cuprite (dicopper oxide) was studied in HSE06, where its computed band gap equals 2.06 eV. Experimentally, Cu2O (Pn-3m) has a band gap of 2.0 eV (cuprite).

Within r2SCAN, crystalline TaAlN2 on amorphous Al2O3 with 7 O/nm² between them (remark: a learned potential made the glass) is found to have a work function of the parted electrode of 5.725 eV.

chalcopyrite In0.5Ga0.5P was studied in r2SCAN, where its band edge's slope at 300 K (valence edge at a fixed lattice) equals 0.12 meV/K, its band edge's zero point shift (valence edge at a fixed lattice) equals 28 meV and its band edge's shift at 300 K (valence edge at a fixed lattice) equals 53 meV.

Within r²SCAN+rVV10 with HSE06 band edges, the V_Sb defect in Ca2Sb2S5 (No. 14) (site 4e at 0.12 0.74 0.57, in the growth that favours it most) is found to have a formation energy with Fermi level at valence band top (charge +2) of 1.27 eV, a formation energy with Fermi level at valence band top (charge +1) of 1.01 eV, a formation energy with Fermi level at valence band top (charge 0) of 1.90 eV, a formation energy with Fermi level at valence band top (charge -1) of 2.24 eV, a formation energy with Fermi level at valence band top (charge -2) of 3.09 eV and a formation energy with Fermi level at valence band top (charge -3) of 4.40 eV.

Within HSE06 + SOC, holes in orthorhombic sodium tantalum oxide (No. 62) is found to have a highest power factor over relaxation time (300 K) of 31 ×10¹⁰ W/(m K² s), a highest power factor over relaxation time (600 K) of 56 ×10¹⁰ W/(m K² s) and a highest power factor over relaxation time (900 K) of 68 ×10¹⁰ W/(m K² s).

Within r²SCAN+rVV10 shifted to the HSE06 gap, Ba2LaGaTe5 (No. 36) is found to have a computed onset above band gap of 0.16 eV, an onset of direct absorption at 10 per μm of 2.76 eV, a direct absorption at 589 nm of 4.5 per μm and an efficiency of an ideal solar cell 0.5 μm thick by direct absorption of 26.8 %.

ruarsite (RuAsS) (No. 14) was studied in HSE06, where its computed least direct gap equals 1.94 eV.

amorphous LaYO3 on GaN was studied in dielectric-dependent PBE0 (remark: a learned potential made the glass), where its computed insulator gap equals 5.386 eV.

Within PBEsol, MnVFeSi (No. 119) (3 + 3 superlattice) (remark: doubtful) is found to have a density of states within about 0.4 eV of the Fermi level of 1.070 states/eV per atom, a spin polarisation near the Fermi level of 9.61 % and a largest spin moment on one atom of 2.070 μB.

orthorhombic indium vanadate (+1% biaxial strain in the (001) plane) was studied in PET-MAD-S 1.6 (machine-learned potential), where its energy relative to the unstrained cell equals 1.514 meV/atom and its mean in-plane stress, positive in tension equals 1.770 GPa.

Within r2SCAN, Ta3V2W3 (No. 71) is found to have a shear modulus of 87.0 GPa, a Young's modulus of 231 GPa, a Poisson ratio of 0.33, a density of 15.5 g/cm³, a hydrostatic bulk modulus of 224 GPa and a universal anisotropy index of 0.09.

Within HSE06, NiFe2Br8 (No. 12) is found to have a computed band gap of 2.73 eV.